compound  space group  functional  remark  result
orthorhombic Ba2IrO3N  Immm  r2SCAN  -  volume of the unit cell (Z = 2) 214.5 Å³; volume per atom 15.32 Å³
tetragonal AgAu5Ga2  I4/mmm  r2SCAN  -  cell volume V (16 atoms) 275.4 Å³
CoPtB2  Amm2  PBE  -  cell volume (8 atoms) 74.96 Å³
cubic iron  Im-3m  r2SCAN  doubtful  volume of the conventional unit cell (2 atoms) 23.41 Å³
alpha-AgGaO2  R-3m  BLYP  -  unit cell volume (hexagonal axes, Z = 3) 155.6 Å³
NiAu2Si  I4/mmm  r2SCAN+rVV10  -  unit cell volume 115.9 Å³; number of formula units Z 2
CaAl2O4  P21/m  r2SCAN  -  cell volume V (14 atoms) 144.2 Å³
hexagonal La2O3  P-3m1  LDA  -  unit-cell volume (Z = 1) 77.76 Å³; volume per atom 15.55 Å³
triclinic CuAg3Zn2Sn2S8  P1  PBEsol  -  conventional cell volume (Z = 1) 345.5 Å³
monoclinic SrCaSnGeSe4  P2/m  r2SCAN+rVV10  -  unit cell volume 214.4 Å³; number of atoms in the cell 8
orthorhombic LaPS  Pnma  r2SCAN  -  unit cell volume (24 atoms) 559.1 Å³
monoclinic Ag2Zn2InGa  Pm  HSEsol  -  volume of the conventional unit cell 104.3 Å³; number of formula units Z 1; volume per atom 17.39 Å³